formula & space group & theory & result \\
\hline
W$_3$VC$_2$Si$_2$ & #156 & MS0 & cell volume 98.78 Å³; number of formula units Z 1 \\
Na$_2$SrO$_2$ & #164 & MACE-MPA-0+D3(BJ) (machine-learned potential) & volume of the conventional unit cell (5 atoms) 75.68 Å³ \\